compound; space group; functional; result
WO2; I41/amd; r²SCAN; conventional cell volume (12 atoms) 128.9 Å³
HfZrS4; No. 12; r²SCAN+D3(BJ); "volume of the unit cell (12 atoms) 275.4 Å³; volume per atom 22.95 Å³"
Sc2LiAlGa; Pmc21; r²SCAN+rVV10; "unit cell volume 195.6 Å³; number of atoms in the cell 10"
In6SbAs5; No. 8; MACE-MPA-0 (machine-learned potential); volume of the unit cell (Z = 2) 743.0 Å³
Ta9S16; P-3m1; r²SCAN+rVV10; "unit cell volume 465.5 Å³; number of formula units Z 1"
Rb4Y3PaSe8; No. 166; r²SCAN+rVV10; conventional cell volume (hexagonal axes, 48 atoms) 1460 Å³
YAlIn2F8; No. 2; LDA; "volume of the conventional unit cell 173.0 Å³; number of atoms in the cell 12"
Hf2S3Se; No. 156; PBE+D3(BJ); cell volume (6 atoms) 133.2 Å³